## monoclinic Y7Fe4C9 (C2/m)
DFT (r2SCAN) results
average Bader charge of Y: 1.73 e
average Bader charge of Fe: 0.12 e
average Bader charge of C: -1.40 e